tetragonal NiSiZn2 (space group I-4m2, No. 119) by PET-OMat-S (machine-learned potential) -> unit cell volume 104.2 Å³, number of atoms in the cell 8
Ge2TcSi21O48 (space group P1) by r2SCAN meta-GGA -> unit cell volume (72 atoms) 921.6 Å³